Calculated properties

We ran r2SCAN on Y2PtGa10 (I4/mmm, No. 139) and found that its unscreened Drude plasma frequency ħω_p is 3.80 eV, its smallest principal Drude plasma energy ħω_p is 1.87 eV, its first (lowest) plasmon energy is 14.30 eV, its plasmonic quality factor −ε1/ε2 at 633 nm is 0.06, its solar energy absorption of an opaque layer is 36 % and its daylight transmittance of a 10 nm film is 13 %. We ran r2SCAN on PtAs2 (Pnnm, No. 58) and found that its unscreened Drude plasma frequency ħω_p is 2.19 eV, its smallest principal Drude plasma energy ħω_p is 2.11 eV, its first (lowest) plasmon energy is 20.56 eV, its interband absorption onset energy is 0.64 eV, its solar energy absorption of an opaque layer is 51 % and its daylight transmittance of a 10 nm film is 17 %. We ran r2SCAN on La10Sn4N3 (I4/mmm, No. 139) and found that its unscreened Drude plasma frequency ħω_p is 2.77 eV, its smallest principal Drude plasma energy ħω_p is 1.60 eV, its first (lowest) plasmon energy is 11.25 eV, its solar energy absorption of an opaque layer is 53 %, its daylight transmittance of a 10 nm film is 33 % and its width of the hyperbolic region is 0.00 eV. When PrRhGe (Pnma, No. 62) is calculated with r2SCAN, the unscreened Drude plasma frequency ħω_p is 3.34 eV, the smallest principal Drude plasma energy ħω_p is 3.01 eV, the first (lowest) plasmon energy is 14.71 eV, the solar energy absorption of an opaque layer is 45 %, the daylight transmittance of a 10 nm film is 28 % and the width of the hyperbolic region is 0.00 eV. We ran r2SCAN on La2ZrIr4Ga3 (P-4m2) and found that its unscreened Drude plasma frequency ħω_p is 2.66 eV, its smallest principal Drude plasma energy ħω_p is 2.18 eV, its first (lowest) plasmon energy is 13.69 eV, its solar energy absorption of an opaque layer is 47 %, its daylight transmittance of a 10 nm film is 25 % and its width of the hyperbolic region is 0.00 eV. When NiPtS4 (C2/m, No. 12) is calculated with r2SCAN+rVV10, the unscreened Drude plasma frequency ħω_p is 1.78 eV, the smallest principal Drude plasma energy ħω_p is 1.28 eV, the first (lowest) plasmon energy is 22.55 eV, the solar energy absorption of an opaque layer is 53 %, the daylight transmittance of a 10 nm film is 24 % and the width of the hyperbolic region is 0.00 eV. When LaRuGa4 (Cmcm) is calculated with r2SCAN, the unscreened Drude plasma frequency ħω_p is 3.89 eV, the smallest principal Drude plasma energy ħω_p is 2.66 eV, the first (lowest) plasmon energy is 14.17 eV, the plasmonic quality factor −ε1/ε2 at 633 nm is 0.07, the solar energy absorption of an opaque layer is 37 % and the daylight transmittance of a 10 nm film is 19 %. When YPd5Ga2 (I4/mmm, No. 139) is calculated with r2SCAN, the unscreened Drude plasma frequency ħω_p is 3.89 eV, the smallest principal Drude plasma energy ħω_p is 3.09 eV, the first (lowest) plasmon energy is 11.94 eV, the solar energy absorption of an opaque layer is 46 %, the daylight transmittance of a 10 nm film is 25 % and the width of the hyperbolic region is 0.00 eV. When ThSbTe (P4/nmm, No. 129) is calculated with r2SCAN+rVV10, the unscreened Drude plasma frequency ħω_p is 4.22 eV, the smallest principal Drude plasma energy ħω_p is 1.05 eV, the first (lowest) plasmon energy is 16.07 eV, the solar energy absorption of an opaque layer is 54 %, the daylight transmittance of a 10 nm film is 43 % and the width of the hyperbolic region is 0.82 eV. When RuSbTe (Pmn21) is calculated with r2SCAN, the unscreened Drude plasma frequency ħω_p is 2.83 eV, the smallest principal Drude plasma energy ħω_p is 2.47 eV, the first (lowest) plasmon energy is 0.66 eV, the interband absorption onset energy is 0.64 eV, the width of the transparent region above the plasmon frequency is 0.00 eV and the solar energy absorption of an opaque layer is 57 %. When Cu10GaAl6 (P-31m, No. 162) is calculated with r2SCAN, the unscreened Drude plasma frequency ħω_p is 6.29 eV, the first (lowest) plasmon energy is 15.74 eV, the plasmonic quality factor −ε1/ε2 at 633 nm is 0.21, the solar energy absorption of an opaque layer is 30 %, the daylight transmittance of a 10 nm film is 17 % and the width of the hyperbolic region is 0.00 eV. When DyRh2Si2 (I4/mmm, No. 139) is calculated with r2SCAN, the unscreened Drude plasma frequency ħω_p is 4.38 eV, the smallest principal Drude plasma energy ħω_p is 3.77 eV, the first (lowest) plasmon energy is 16.99 eV, the plasmonic quality factor −ε1/ε2 at 633 nm is 0.15, the solar energy absorption of an opaque layer is 42 % and the daylight transmittance of a 10 nm film is 29 %.